Computed values

## ordered In0.5Al0.5P [I-42d]
DFT (r2SCAN) results
specific heat capacity at 300 K: 0.424 J/(g K)

## ordered W0.5Mo0.5Se2 [P-6m2]
r2SCAN+rVV10 results
specific heat capacity at 300 K: 0.232 J/(g K)